According to r2SCAN+rVV10, Zr3O [R32] has a volume of the unit cell (hexagonal axes, 48 atoms) of 855.8 Å³. According to DFT-PBEsol, Mo4Co3NiGe4 [Pm] has a volume of the unit cell (12 atoms) of 157.0 Å³. According to DFT-PBEsol, CrNbWN3 [P3m1] (remark: not the ground state; doubtful) has a volume of the unit cell of 57.62 Å³ and a number of formula units Z of 1. At the DFT-r2SCAN level, CuNiO2 [C2/m] shows a volume of the unit cell (8 atoms) of 82.52 Å³.